Cu2In2TeS3 (C2), Cu vacancy, in the growth that favours it most; r²SCAN with HSE06 band edges; formation energy with Fermi level at valence band top (charge 0) 0.82 eV; formation energy with Fermi level at valence band top (charge -1) 0.87 eV